According to HSE06+D3(BJ), ZrTe in P4/nmm has a unit-cell volume of 90.52 Å³ and a number of formula units Z of 2. According to r2SCAN+D4, Ba2Ga4Te3Se5 in Pm, #6 has a unit-cell volume (14 atoms) of 438.2 Å³. At the LDA level, Y2ScAl3N6 in C2/m, #12 shows a unit-cell volume of 253.2 Å³ and a number of formula units Z of 2. At the r2SCAN+U level, Sr4Sn3VO12 in P1, #1 shows a unit-cell volume of 516.0 Å³ and a number of atoms in the cell of 40. According to PET-OMat-S (machine-learned potential), AlSc2InN4 in P2/m has a unit-cell volume of 89.42 Å³, a number of formula units Z of 1 and a volume per atom of 11.18 Å³. At the MACE-MPA-0 (machine-learned potential) level, Ge3Si5 in P3m1, #156 shows a unit-cell volume (8 atoms) of 172.5 Å³ and a volume per atom of 21.57 Å³. At the PW91 level, HfGeSn2O8 in Immm, #71 shows a unit-cell volume (Z = 2) of 293.5 Å³. At the r2SCAN level, PbGe3Sn8S8Te2Se2 in Cm, #8 shows a unit-cell volume (48 atoms) of 1310 Å³. At the PBEsol level, Sn2Pt2S3Se3Te2 in Pm, #6 shows a unit-cell volume of 280.9 Å³ and a number of formula units Z of 1. At the HSE06 level, lead scandium niobate in C2/m, #12 shows a unit-cell volume (Z = 2) of 265.7 Å³. At the r2SCAN level, Ta2MnCoRu4 in P4/mmm, #123 shows a unit-cell volume of 115.7 Å³ and a number of formula units Z of 1. At the PBEsol level, barium aluminosilicate in P-3c1, #165 shows a unit-cell volume (Z = 2) of 379.1 Å³. At the PBE+D3 level, GdIn3 in Pm-3m, #221 shows a unit-cell volume of 97.16 Å³ and a number of formula units Z of 1. At the r2SCAN level, BaRhPdAs2 in I-4m2, #119 shows a unit-cell volume of 222.3 Å³ and a number of atoms in the cell of 10. According to r2SCAN, cubic strontium fluoride has a unit-cell volume (12 atoms) of 194.2 Å³ and a volume per atom of 16.19 Å³. According to r2SCAN, La3RuIn in Pnma, #62 has a unit-cell volume (20 atoms) of 611.6 Å³.